Simulation summary

NbCoNi (space group Cmcm) was studied in r2SCAN, where its electron occupation of the 4d subshell per niobium atom equals 4.4, its DOS-weighted average of E − E_F over occupied Nb 4d states equals -2.91 eV, its electron occupation of the 3d subshell per cobalt atom equals 7.7, its DOS-weighted average of E − E_F over occupied Co 3d states equals -2.59 eV, its electron occupation of the 3d subshell per nickel atom equals 8.8 and its DOS-weighted average of E − E_F over occupied Ni 3d states equals -2.32 eV. Within r2SCAN, Ba2RuN3 (space group Cmce) is found to have an electron occupation of the 5p subshell per barium atom of 5.9, a DOS-weighted average of E − E_F over occupied Ba 5p states of -13.48 eV, an electron occupation of the 4d subshell per ruthenium atom of 6.0, a DOS-weighted average of E − E_F over occupied Ru 4d states of -4.81 eV, an electron occupation of the 2p subshell per nitrogen atom of 4.2 and a DOS-weighted average of E − E_F over occupied N 2p states of -3.79 eV. pyrochlore Hg2Ni2OF6 was studied in r²SCAN+U, where its electron occupation of the 2p subshell per fluorine atom equals 5.7 and its normalized first moment of the occupied F 2p projected density of states about the VBM equals -3.67 eV. Within r2SCAN, NaAuO (space group I4/mmm) is found to have an electron occupation of the 5d subshell per gold atom of 9.5, a normalized first moment of the occupied Au 5d projected density of states about the VBM of -3.14 eV, an electron occupation of the 2p subshell per oxygen atom of 5.1 and a normalized first moment of the occupied O 2p projected density of states about the VBM of -3.50 eV. SrNiPdO4 (space group Imma) was studied in r²SCAN+U, where its electron occupation of the 3d subshell per nickel atom equals 8.2, its normalized first moment of the occupied Ni 3d projected density of states about the VBM equals -3.30 eV, its electron occupation of the 4d subshell per palladium atom equals 7.9, its normalized first moment of the occupied Pd 4d projected density of states about the VBM equals -4.41 eV, its electron occupation of the 2p subshell per oxygen atom equals 5.0 and its normalized first moment of the occupied O 2p projected density of states about the VBM equals -3.43 eV. Within r2SCAN, MgTeO4 (space group Pbcn) is found to have an electron occupation of the 5s subshell per tellurium atom of 0.7, a normalized first moment of the occupied Te 5s projected density of states about the VBM of -9.59 eV, an electron occupation of the 5p subshell per tellurium atom of 1.3, a normalized first moment of the occupied Te 5p projected density of states about the VBM of -5.42 eV, an electron occupation of the 2p subshell per oxygen atom of 5.1 and a normalized first moment of the occupied O 2p projected density of states about the VBM of -2.47 eV. Within r²SCAN+rVV10, Cs2Sr2BiP (space group P4mm) is found to have an electron occupation of the 5p subshell per cesium atom of 6.0, a normalized first moment of the occupied Cs 5p projected density of states about the VBM of -9.49 eV, an electron occupation of the 6s subshell per bismuth atom of 1.8, a normalized first moment of the occupied Bi 6s projected density of states about the VBM of -9.05 eV, an electron occupation of the 6p subshell per bismuth atom of 4.9 and a normalized first moment of the occupied Bi 6p projected density of states about the VBM of -0.47 eV. Within r2SCAN, Ca3Au4In7 (space group C2/m) is found to have an electron occupation of the 5d subshell per gold atom of 9.6, a DOS-weighted average of E − E_F over occupied Au 5d states of -5.06 eV, an electron occupation of the 5s subshell per indium atom of 1.3, a DOS-weighted average of E − E_F over occupied In 5s states of -5.67 eV, an electron occupation of the 5p subshell per indium atom of 2.4 and a DOS-weighted average of E − E_F over occupied In 5p states of -3.12 eV. Within r2SCAN, La2Rh3Ir (space group R-3m) is found to have an electron occupation of the 5d subshell per iridium atom of 7.9 and a DOS-weighted average of E − E_F over occupied Ir 5d states of -2.54 eV. Y2PdGa2 (space group P4/mbm) was studied in r2SCAN, where its electron occupation of the 4d subshell per yttrium atom equals 2.0, its DOS-weighted average of E − E_F over occupied Y 4d states equals -1.87 eV, its electron occupation of the 4d subshell per palladium atom equals 9.2, its DOS-weighted average of E − E_F over occupied Pd 4d states equals -2.94 eV, its electron occupation of the 4s subshell per gallium atom equals 1.1 and its DOS-weighted average of E − E_F over occupied Ga 4s states equals -6.35 eV. Within r²SCAN+U+rVV10, CuHAsO4·H2O (space group P-1) is found to have an electron occupation of the 3d subshell per copper atom of 9.2, a normalized first moment of the occupied Cu 3d projected density of states about the VBM of -3.16 eV, an electron occupation of the 1s subshell per hydrogen atom of 0.4, a normalized first moment of the occupied H 1s projected density of states about the VBM of -7.06 eV, an electron occupation of the 4s subshell per arsenic atom of 0.5 and a normalized first moment of the occupied As 4s projected density of states about the VBM of -9.28 eV.